First-principles data

cesium nickel palladium sulfide (Cs2Ni2PdS4) (space group Fmmm, #69), share: 15 / HSE06 with 15% exact exchange / HSE06 gap at a Fock exchange fraction of 15% 1.78 eV